DFT (LDA) run on BaCdCu (P-6m2) finished: unit cell volume (3 atoms) = 79.25 Å³
PBE+D3(BJ) run on BiTaC2 (P3m1) finished: conventional cell volume = 208.3 Å³, number of atoms in the cell = 12
PET-OMAD-S (machine-learned potential) run on CdHgTe2 (Pnma) finished: conventional cell volume = 646.7 Å³, number of atoms in the cell = 16
rVV10 run on Nb2Mo2S3Se5 (Cm) finished: volume of the unit cell = 501.0 Å³, number of atoms in the cell = 24
DFT-r2SCAN run on Zr2CuGeSi3 (Cmcm) finished: cell volume V (Z = 4) = 456.4 Å³, volume per atom = 16.30 Å³
DFT-r2SCAN run on SrRh2Sb2 (P4/nmm) finished: unit cell volume (Z = 2) = 221.2 Å³
MS-B86bl run on Sr2HfZrO6 (I4/m) finished: conventional cell volume = 281.2 Å³, number of formula units Z = 2
MS1 run on Al2PtPd (P4/mmm) finished: volume of the unit cell = 56.73 Å³, number of formula units Z = 1
DFT-r2SCAN run on BaLuPt (P4/nmm) finished: conventional cell volume = 181.0 Å³, number of atoms in the cell = 6
r2SCAN+rVV10 run on Ba4Pt2I (R-3m) finished: cell volume (hexagonal axes, Z = 3) = 852.4 Å³, volume per atom = 40.59 Å³
r2SCAN+rVV10 run on Cs4FeN2I2 (Immm) finished: cell volume = 1452 Å³, number of formula units Z = 4
SevenNet-0 (machine-learned potential) run on SbFeSe3 (R3) finished: unit-cell volume (hexagonal axes) = 638.0 Å³, number of formula units Z = 6